{"compound": "rhombohedral C4HfV3", "space_group": "R-3m", "system": "(11-20) face, 6.0 Å thick film", "method": "HSE06", "average DOS within approximately ±0.2 eV of the Fermi level [states/eV per atom]": 0.338}